When Y2Cu2O2TeSe in P4mm is calculated with r2SCAN shifted to the HSE06 gap, the calculated onset energy in excess of the band gap E_g is 0.19 eV, the threshold energy for direct absorption of 10 per micrometer is 3.36 eV, the α_dir(589 nm) is 0.57 per μm and the ideal solar cell efficiency for a 0.5 μm thick absorber with direct absorption only is 16.5 %.